Calculations on Se4Ti3 (space group P6_3/m) with DFT (PBEsol) yield a unit cell volume (Z = 2) of 290.4 Å³.